{"formula": "potassium nickel silicide (K2Ni5Si4)", "sg": "C2/m", "xc": "r2SCAN", "volume [Å³ per atom]": 18.2}
{"formula": "Bi4PdO7", "sg": "C2/m", "xc": "r2SCAN", "volume [Å³ per atom]": 14.7}
{"formula": "intermetallic TaWRu3Co3", "sg": "P4mm", "xc": "HSE06", "volume [Å³ per atom]": 12.8}
{"formula": "B4N2PAs", "sg": "Pmm2", "xc": "PBEsol", "volume [Å³ per atom]": 9.0}
{"formula": "LaCuGe3", "sg": "I4mm", "xc": "HSE06", "volume [Å³ per atom]": 19.8}
{"formula": "lithium telluride (Li3Te2)", "sg": "P4mm", "xc": "HSEsol+SOC", "volume [Å³ per atom]": 23.5}
{"formula": "CsRbTl2Br8", "sg": "I-4", "xc": "r2SCAN+rVV10", "volume [Å³ per atom]": 38.9}
{"formula": "ordered Ge0.5Si0.5O2", "sg": "C2", "xc": "r2SCAN", "volume [Å³ per atom]": 13.0}
{"formula": "SmNbO4", "sg": "C2/c", "xc": "r2SCAN", "volume [Å³ per atom]": 12.9}
{"formula": "barium indium titanium selenide (Ba2InTiSe5)", "sg": "Cmc21", "xc": "r2SCAN+rVV10", "volume [Å³ per atom]": 28.2}
{"formula": "indium phosphide (In3P2)", "sg": "Pm", "xc": "r2SCAN+rVV10", "volume [Å³ per atom]": 25.8}
{"formula": "L11 PtPd", "xc": "r2SCAN", "volume [Å³ per atom]": 15.1}